DFT results

According to GGA-PBEsol, Cu2NiCo3 in P4mm (-0.5% (001) biaxial strain) has a strain component in the direction normal to (001) of 0.646 %. According to r²SCAN, SnGaKS4 in I-4 (+0.75% (001) biaxial strain) has a strain component in the direction normal to (001) of -0.819 %. According to r²SCAN, Al2GaP2As in I-4m2 (+1.5% (001) biaxial strain) has a strain component in the direction normal to (001) of -1.403 %. According to HSE, Li2MnSnSe4 in I-4 (+3% biaxial strain in the (001) plane) has a strain component in the direction normal to (001) of -3.851 %. According to GGA-PBEsol, Ti2SrEuO6 in I-42m (-0.75% (001) biaxial strain) has a strain component in the direction normal to (001) of 0.548 %. At the r²SCAN level, WCo3Al2 in P4/mmm (-1.5% biaxial strain in the (001) plane) shows a strain component in the direction normal to (001) of 1.347 %. At the r²SCAN level, Zn2CdS3 in I-4m2 (+1.5% (001) biaxial strain) shows a strain component in the direction normal to (001) of -1.912 %. At the r²SCAN level, ordered LuSe0.8S0.2 in I4/mmm (-3% (001) biaxial strain) shows a strain component in the direction normal to (001) of 2.673 %. At the r²SCAN level, SnTiO4 in I-4m2 (+3% (001) biaxial strain) shows a strain component in the direction normal to (001) of -3.439 %. According to r²SCAN, CaSnS2 in P4/mmm (-1.5% biaxial strain in the (001) plane) has a strain component in the direction normal to (001) of 0.450 %.